First-principles data

At the r2SCAN+rVV10 level, Rb3InSb2 (space group Ibam) shows a cell volume V of 1019 Å³ and a number of formula units Z of 4.
At the r2SCAN level, orthorhombic KMgRhF6 (space group Imma) shows a cell volume V of 537.8 Å³ and a number of formula units Z of 4.
At the PBEsol level, triclinic Li2HgSiSeTe3 (space group P1) shows a cell volume V of 457.9 Å³, a number of formula units Z of 2 and a volume per atom of 28.62 Å³.
According to MACE-MPA-0 (machine-learned potential), trigonal Sr3ZrTiRuO9 (space group P3m1) has a cell volume V of 197.9 Å³, a number of formula units Z of 1 and a volume per atom of 13.19 Å³.
According to PET-OMAD-S (machine-learned potential), orthorhombic ZnGeN2 (space group Pna2_1) has a cell volume V (Z = 4) of 181.1 Å³.
At the r2SCAN level, NaPbBi7Si6O24 (space group P3) shows a cell volume V of 562.4 Å³ and a number of formula units Z of 1.
At the r2SCAN level, La5Ni (space group Cm) shows a cell volume V of 402.4 Å³ and a number of formula units Z of 2.
At the PET-OMAD-S (machine-learned potential) level, rhombohedral Zr3Si3N8 (space group R-3m) shows a cell volume V (hexagonal axes, Z = 3) of 454.8 Å³.
At the optB88-vdW level, tetragonal CaRuZn2 (space group P4/mmm) shows a cell volume V of 69.79 Å³ and a number of atoms in the cell of 4.
At the r2SCAN+rVV10 level, orthorhombic Ba3In2P4 (space group Pnnm) shows a cell volume V of 543.6 Å³ and a number of atoms in the cell of 18.
According to PBE, TiSn2SiO8 (space group C2/m) has a cell volume V (Z = 2) of 261.8 Å³ and a volume per atom of 10.91 Å³.
At the r2SCAN level, orthorhombic La2GaP (space group Cmcm) shows a cell volume V (Z = 4) of 458.4 Å³.
At the r2SCAN level, orthorhombic Pd2ZrSi (space group Cmcm) shows a cell volume V (16 atoms) of 256.5 Å³ and a volume per atom of 16.03 Å³.
At the PET-OMat-S (machine-learned potential) level, Nb5Mn (space group P4/mmm) shows a cell volume V of 102.5 Å³ and a number of atoms in the cell of 6.
At the PET-OMAD-S (machine-learned potential) level, monoclinic Pb2MgSnS4 (space group P2/m) shows a cell volume V of 184.8 Å³ and a number of formula units Z of 1.
According to PBEsol, orthorhombic Fe3Co5 (space group Amm2) has a cell volume V of 171.3 Å³ and a number of formula units Z of 2.
At the rev-vdW-DF2 level, monoclinic Ge2SSe (space group P2_1/m) shows a cell volume V of 177.5 Å³, a number of atoms in the cell of 8 and a volume per atom of 22.18 Å³.
According to r2SCAN+rVV10, orthorhombic CuCdMnPtO6 (space group Pmmm) has a cell volume V (Z = 4) of 428.4 Å³.
According to r2SCAN, A15 Ta3Sn has a cell volume V (Z = 2) of 148.4 Å³.
According to r2SCAN+U+rVV10, CaCu3O4 (space group Cmmm) has a cell volume V of 189.3 Å³, a number of formula units Z of 2 and a volume per atom of 11.83 Å³.
At the r2SCAN level, hexagonal Sc2VC2N (space group P6_3/mmc) shows a cell volume V (12 atoms) of 130.6 Å³.
At the LDA level, InScN2 (space group R3m) shows a cell volume V (hexagonal axes) of 174.1 Å³ and a number of formula units Z of 3.
At the r2SCAN level, HCoS2 (space group Cmcm) shows a cell volume V of 219.9 Å³ and a number of atoms in the cell of 16.
According to r2SCANh, tetragonal NaCuTe (space group P4/nmm) has a cell volume V of 135.3 Å³ and a number of atoms in the cell of 6.
According to r2SCAN+rVV10, AgIn5Se8 (space group Pmma) has a cell volume V (28 atoms) of 733.0 Å³.
According to r2SCAN, tetragonal Mo8MnCoPt2Ni4 (space group I4/mmm) has a cell volume V (32 atoms) of 432.7 Å³ and a volume per atom of 13.52 Å³.
According to PBEsol, trigonal Ni5CuIn9 (space group P31m) has a cell volume V (Z = 1) of 262.6 Å³.
According to r2SCAN, monoclinic HfZr2Ni2Pd2As4 (space group Pm) has a cell volume V of 187.8 Å³ and a number of formula units Z of 1.
According to r2SCAN, tetragonal Ba3Re2Os4P6 (space group I4/mmm) has a cell volume V of 608.4 Å³, a number of atoms in the cell of 30 and a volume per atom of 20.28 Å³.
At the rev-vdW-DF2 level, monoclinic CrPt3Se8 (space group C2/m) shows a cell volume V of 494.1 Å³ and a number of formula units Z of 2.
At the PBEsol level, tetragonal HfIn (space group P4/nmm) shows a cell volume V of 88.13 Å³ and a number of formula units Z of 2.
At the WC level, orthorhombic MgZn3Te4 (space group Amm2) shows a cell volume V (16 atoms) of 480.0 Å³.